{"formula": "CuRuTa2", "sg": "I4/mmm, tetragonal", "xc": "r2SCAN", "unit cell volume [Å³]": 121.6, "number of formula units Z": 2}
{"formula": "Cd2SrBr6", "sg": "P-62m", "xc": "PBEsol", "unit cell volume [Å³]": 239.4, "number of atoms in the cell": 9}
{"formula": "PtI3 (platinum triiodide)", "sg": "C2/c, monoclinic", "xc": "PBEsol", "volume of the unit cell (Z = 8) [Å³]": 1034}
{"formula": "MoSi2Zr3", "sg": "Fmm2, orthorhombic", "xc": "vdW-DF3-opt2", "volume of the conventional unit cell [Å³]": 424.2, "number of formula units Z": 4}
{"formula": "AlIn5Zr4", "sg": "P4/mmm, tetragonal", "xc": "PBEsol", "unit-cell volume [Å³]": 212.7, "number of formula units Z": 1}
{"formula": "AlGaPt", "sg": "F-43m, cubic", "xc": "PBEsol", "unit cell volume [Å³]": 205.7, "number of formula units Z": 4, "volume per atom [Å³]": 17.14}
{"formula": "Sn2O3 (ditin trioxide)", "sg": "R-3, rhombohedral", "xc": "r2SCAN", "cell volume V (hexagonal axes, 30 atoms) [Å³]": 532.2}
{"formula": "GeSi4Sn", "sg": "Cm, monoclinic", "xc": "MACE-MPA-0 (machine-learned potential)", "volume of the unit cell (Z = 4) [Å³]": 593.7}